rhombohedral BaAu$_2$In (space group R-3m, rhombohedral) was studied in HSE06 hybrid DFT, where its lowest zone-centre optic mode frequency (negative when imaginary) equals 48.26 cm⁻¹. Within DFT (PBEsol), Zr2Ta2Rh (space group I4/mmm) is found to have a lowest zone-centre optic mode frequency (negative when imaginary) of 84.03 cm⁻¹, a 300 K lattice-scattering resistivity in the basal plane of 27.12 uOhm cm, a c-axis electron-phonon resistivity at room temperature of 74.67 uOhm cm, a λ$_e$-ph of 0.693 and an electron mean free path at room temperature of 3.096 nm.